DFT results

Crystal; Symmetry; Method; Result
LuAsO₃; R3m; MACE-MPA-0 (machine-learned potential); volume of the unit cell (hexagonal axes, Z = 3) 249.0 Å³
Ca2PdCuAl4; Amm2; MACE-MPA-0 (machine-learned potential); unit-cell volume (16 atoms) 310.8 Å³
magnesium lutetium titanium oxide (MgLu₂TiO₆); P2₁/c; r²SCAN; volume of the conventional unit cell (20 atoms) 218.8 Å³
ordered Cd₀.₅Zn₀.₅Se₀.₅Te₀.₅; P4/nmm; PET-MAD-S 1.6 (machine-learned potential); "cell volume V 186.7 Å³; number of atoms in the cell 8"
LaNiGa3; I4mm; PET-OMat-S (machine-learned potential); unit-cell volume (Z = 2) 190.7 Å³
La₂Te₂S; R3̄m; rVV10; unit cell volume (hexagonal axes, 15 atoms) 536.4 Å³
hafnium niobium zirconium oxide (HfNbZr₂O₈); I4̄2m; PBE; unit cell volume (Z = 2) 272.6 Å³
YSc2In2N5; I4/mmm; SevenNet-l3i5 (machine-learned potential); "volume of the unit cell 257.9 Å³; number of atoms in the cell 20"
B2 RhGa; -; HSE12s; "volume of the unit cell 26.73 Å³; number of formula units Z 1"
In₅GaP₃Sb₃; Pmm2; SevenNet-l3i5 (machine-learned potential); cell volume V (12 atoms) 362.1 Å³
hafnium tin oxide (HfSnO₄); P2₁/c; PET-OMat-S (machine-learned potential); "unit-cell volume 152.2 Å³; number of atoms in the cell 12; volume per atom 12.68 Å³"
TiNbGe₂Si₂; C2; PBE; "volume of the conventional unit cell 184.3 Å³; number of formula units Z 2"